Calculated properties

Task: estimate the r2SCAN result for Fe$_{2}$CoPt$_{3}$ (Cmmm).
Answer: electrons per atom (filled shells, Fe 3d) 6.5, band centre from the Fermi level (filled shells, Fe 3d) -3.36 eV, electrons per atom (filled shells, Co 3d) 7.6, band centre from the Fermi level (filled shells, Co 3d) -2.61 eV, electrons per atom (filled shells, Pt 5d) 9.0 and band centre from the Fermi level (filled shells, Pt 5d) -3.78 eV

Task: estimate the HSE06 with spin–orbit coupling result for electrons in AgAl3As2Te2 (P-4m2).
Answer: highest power factor over relaxation time (300 K) 9.1 ×10¹⁰ W/(m K² s), highest power factor over relaxation time (600 K) 33 ×10¹⁰ W/(m K² s) and highest power factor over relaxation time (900 K) 65 ×10¹⁰ W/(m K² s)

Q: What does r2SCAN give for Sr2Pd4GaSn3 (P-4m2)?
A: The width of hyperbolic range is 0.00 eV and the mean interband ε2 from 800 to 2500 nm is 36.

Task: estimate the r2SCAN result for Na2CeTeO6 (R-3).
Answer: nearest neighbours (Te–O) 1.93 Å, nearest neighbours (Ce–O) 2.23 Å and nearest neighbours (Na–O) 2.38 Å

Task: estimate the revM06 result for KNaBeGeBr$_{6}$ (R3) (on the lattice of KNaBeGeCl6).
Answer: calculated band gap 5.96 eV

Q: What does r2SCAN give for thallium hexafluoroarsenate (R$\bar{3}$)?
A: The bulk over shear modulus is 2.50, the longitudinal sound speed is 2.40 km/s, the transverse sound speed is 1.22 km/s, the mean sound speed is 1.37 km/s, the Debye temperature is 165 K and the minimum lattice thermal conductivity is 0.44 W/(m K).

Q: What does r2SCAN give for Sc$_{6}$Ni$_{16}$Ga$_{7}$ (Fm$\bar{3}$m)?
A: The colour CIELAB (L*) is 80, the colour CIELAB (a*) is 1, the colour CIELAB (b*) is 7 and the colour CIELAB (C*) is 7.

Q: What does r2SCAN give for Mg3V2O8 (Cmce)?
A: The Fröhlich coupling α of the holes is 4.50, the binding of the holes' large polaron is 389.1 meV, the mass of the holes' large polaron is 13.338 mₑ, the electronic permittivity behind the polarons is 3.56 and the static permittivity behind the polarons is 9.0.

Q: What does r2SCAN give for La2Ru2Ge (C2/c)?
A: The shear modulus is 21.4 GPa, the Young's modulus is 59.6 GPa, the Poisson ratio is 0.40, the density is 8.39 g/cm³, the hydrostatic bulk modulus is 90.3 GPa and the universal anisotropy index is 1.6.

Q: What does HSE06 give for Zn$_{3}$CuO (Pm$\bar{3}$m) (on the lattice of Ni3CuO)?
A: The calculated band gap is 0.00 eV.

Task: estimate the Boltzmann equation in r2SCAN result for manganese selenide (P6$_{3}$mc).
Answer: share of the lattice thermal conductivity that is tunnelling between modes at 300 K by the Boltzmann equation in r2SCAN 0.67 % and mean width of the phonons, as a share of their frequency, in r2SCAN at 300 K 1.6 %

Q: What does r2SCAN give for Sr$_{2}$Pt$_{5}$Ge$_{4}$ (Fmmm)?
A: The width of hyperbolic range is 0.00 eV and the mean interband ε2 from 800 to 2500 nm is 31.